{"formula": "W6PCl17", "sg": "C2", "xc": "r2SCAN+U+rVV10 and PBEsol+U", "remark": "signs depend on the cell's orientation", "piezoelectric strain coefficient (d34) [pC/N]": 6.5, "piezoelectric strain coefficient (d36) [pC/N]": 3.1}
{"formula": "ordered CdTe0.8Se0.2", "sg": "P3m1", "xc": "r2SCAN+rVV10 and r2SCAN", "remark": "signs depend on the cell's orientation", "piezoelectric strain coefficient (d15) [pC/N]": 8.2, "piezoelectric strain coefficient (d22) [pC/N]": -1.7, "piezoelectric strain coefficient (d31) [pC/N]": 2.5, "piezoelectric strain coefficient (d33) [pC/N]": -4.6}
{"formula": "BaZn(BO3)F", "sg": "P-6", "xc": "r²SCAN", "remark": "signs depend on the cell's orientation", "piezoelectric strain coefficient (d11) [pC/N]": 3.2, "piezoelectric strain coefficient (d22) [pC/N]": -0.3}
{"formula": "chalcopyrite CdSiAs2", "sg": "I-42d", "xc": "r²SCAN", "remark": "signs depend on the cell's orientation", "piezoelectric strain coefficient (d14) [pC/N]": 2.9, "piezoelectric strain coefficient (d36) [pC/N]": -2.5}
{"formula": "Zn4B6O12S", "sg": "I-43m", "xc": "r²SCAN", "remark": "signs depend on the cell's orientation", "piezoelectric strain coefficient (d14) [pC/N]": -0.7}
{"formula": "BaLaNiNbO6", "sg": "P1", "xc": "r2SCAN+U and HSE06", "remark": "signs depend on the cell's orientation", "piezoelectric strain coefficient (d21) [pC/N]": 1.5, "piezoelectric strain coefficient (d22) [pC/N]": 6.3, "piezoelectric strain coefficient (d23) [pC/N]": -3.2, "piezoelectric strain coefficient (d24) [pC/N]": 4.2, "piezoelectric strain coefficient (d25) [pC/N]": -1.2, "piezoelectric strain coefficient (d26) [pC/N]": -5.6}
{"formula": "Cu2InAlSe2S2", "sg": "P1", "xc": "r²SCAN", "remark": "signs depend on the cell's orientation", "piezoelectric strain coefficient (d31) [pC/N]": 0.3, "piezoelectric strain coefficient (d32) [pC/N]": -0.2, "piezoelectric strain coefficient (d33) [pC/N]": -0.1, "piezoelectric strain coefficient (d34) [pC/N]": 0.1, "piezoelectric strain coefficient (d35) [pC/N]": 0.3, "piezoelectric strain coefficient (d36) [pC/N]": -4.5}
{"formula": "SrLaON", "sg": "R3m", "xc": "r²SCAN", "remark": "signs depend on the cell's orientation", "piezoelectric strain coefficient (d15) [pC/N]": -44.0, "piezoelectric strain coefficient (d22) [pC/N]": 13.6, "piezoelectric strain coefficient (d31) [pC/N]": -1.0, "piezoelectric strain coefficient (d33) [pC/N]": -2.0}
{"formula": "half-Heusler YPdSb", "xc": "r²SCAN", "remark": "signs depend on the cell's orientation", "piezoelectric strain coefficient (d14) [pC/N]": 6.6}
{"formula": "AgI", "sg": "F-43m", "xc": "r2SCAN+rVV10 and r2SCAN", "remark": "signs depend on the cell's orientation", "piezoelectric strain coefficient (d14) [pC/N]": 35.7}